First-principles data

DFT-r2SCAN predicts that Fe5Al4Si [P4/mmm] has a G of 100 GPa and a Young's modulus of elasticity of 249 GPa.